Computed values

Calculations on orthorhombic MoVB4 (Immm) with r²SCAN yield a unit cell volume (Z = 2) of 99.24 Å³.
With r²SCAN, we obtain for cubic Y3MgAg4 (Im-3m) a unit cell volume of 364.0 Å³ and a number of formula units Z of 2.
With r²SCAN, we obtain for Ti3TaSiB7 (Cmcm) a unit cell volume of 445.4 Å³ and a number of formula units Z of 4.
With PET-MAD-S 1.6+D3(BJ) (machine-learned potential), we obtain for orthorhombic C2F6Br5SeTa (Cmc21) a unit cell volume of 1399 Å³, a number of atoms in the cell of 60 and a volume per atom of 23.32 Å³.